DFT results

Calculations on Al4SiO8 in C2/m (temperature: 900) with Boltzmann equation in r2SCAN yield a mean lattice thermal conductivity at 900 K by the Boltzmann equation in r2SCAN of 8.28 W/(m K), a lattice thermal conductivity in its worst direction at 900 K by the Boltzmann equation in r2SCAN of 5.37 W/(m K), a ratio of the best direction's lattice thermal conductivity to the worst's at 900 K by the Boltzmann equation in r2SCAN of 2.25, a mean width of the phonons, as a share of their frequency, at 900 K by the Boltzmann equation in r2SCAN of 3.94 % and a share of the lattice thermal conductivity that is tunnelling between modes at 900 K by the Boltzmann equation in r2SCAN of 16.07 %.